1. Mg₅S₃Se₂ in R3m: LDA unit cell volume (hexagonal axes) 713.3 Å³, number of formula units Z 3
2. HgBe₃Te₄ in C2: HSEsol unit cell volume (32 atoms) 779.8 Å³, volume per atom 24.37 Å³
3. Ga₃AlPAs₃ in Pmm2: r2SCAN unit cell volume 177.2 Å³, number of formula units Z 1
4. LiScSe₂ in Fd-3m: r²SCAN+rVV10 unit cell volume 1297 Å³, number of atoms in the cell 64
5. Ni₃ZnAl₂ in P4/mmm: PBEsol unit cell volume (6 atoms) 69.85 Å³
6. Ti3Rh2Ag in P4/mmm: r²SCAN+rVV10 unit cell volume (6 atoms) 93.24 Å³
7. PbGe₄Si in P3m1: MS2 unit cell volume 150.2 Å³, number of atoms in the cell 6
8. Sc6CuAuAl4 in I4/mmm: PBEsol unit cell volume 444.3 Å³, number of atoms in the cell 24
9. InAg₃ in Fm-3m: PET-MAD-S 1.6 (machine-learned potential) unit cell volume (16 atoms) 296.0 Å³
10. Pd₃Ge₄ in R-3m: MACE-MPA-0 (machine-learned potential) unit cell volume (hexagonal axes, 21 atoms) 374.3 Å³
11. Rh₃InSnSe₂ in R-3m: r²SCAN+rVV10 unit cell volume (hexagonal axes, 21 atoms) 388.3 Å³, volume per atom 18.49 Å³
12. Mg₄AuTi₅O₁₆ in P1: r2SCAN unit cell volume (Z = 1) 289.6 Å³